Computed values

crystal & space group & theory & result \\
\hline
F4H2KRb & I422, No. 97 & LDA & cell volume 210.8 Å³; number of atoms in the cell 16; volume per atom 13.18 Å³ \\
Hf3N4Nb & I4/mmm, No. 139 & PBEsol & cell volume (Z = 2) 179.0 Å³ \\
GaInO3 & P6_3/mmc, No. 194 & rSCAN & cell volume 116.2 Å³; number of formula units Z 2 \\
CdGe2MgP4 & I-4, No. 82 & HSE06 & cell volume 355.7 Å³; number of atoms in the cell 16 \\
Ag2BeSnTe4 & I-4, No. 82 & optB86b-vdW & cell volume 482.5 Å³; number of formula units Z 2 \\
Ba8Sr8ZrTi15O48 & Imm2 & r²SCANh & cell volume 1997 Å³; number of formula units Z 2 \\
Au2CaMgZn & I-4m2, No. 119 & r2SCAN & cell volume (Z = 2) 208.5 Å³; volume per atom 20.85 Å³ \\
Si8W3Zr & Amm2, No. 38 & PBE & cell volume (Z = 2) 356.5 Å³ \\
ScHfRuCo & F-43m & AM05 & cell volume 249.1 Å³; number of formula units Z 4; volume per atom 15.57 Å³ \\
InSbSeTe2 & Cm, No. 8 & rev-vdW-DF2 & cell volume 632.5 Å³; number of formula units Z 4 \\
GaTiO & P4/nmm & r2SCAN & cell volume (6 atoms) 84.20 Å³; volume per atom 14.03 Å³ \\
Na4P2Sr & R-3m, No. 166 & r²SCAN+rVV10 & cell volume (hexagonal axes, Z = 3) 493.3 Å³ \\